First-principles data

We ran rVV10 on C₇H₇NO₂Te₄ (P2₁/c) and found that its E_form is 0.00 eV/atom.

When Al₂CTe (I4̄2d) is calculated with HSE06+SOC, the intrinsic S at 900 K is -364 μV/K.

When MnSe₅Zn₄ (Cm) (calculated at 300 K) is calculated with r²SCAN, the median phonon MFP for thermal transport is 170 nm, the median group speed of heat-conducting phonon modes is 2.3 km s⁻¹ and the median heat-carrier lifetime is 62 ps.

When BRe₆Rh (P6̄m2) is calculated with r²SCAN, the calculated density is 18.87 g cm⁻³, the energy above the convex hull of competing phases is 95 meV/atom, the energy of cohesion is 7.09 eV/atom and the total density of states (TDOS) at E_F is 0.73 per eV per atom.